First-principles data

r2SCAN run on PbAl2O4 (Ama2) finished: lattice mismatch strain with Si(111) at the best simple match = 21.2 %
r2SCAN+rVV10 run on NaH2Cl3 (P21/m) finished: E above hull = 31 meV atom⁻¹, E_coh = 2.73 eV/atom, crystallographic density Dx = 1.81 g/cm³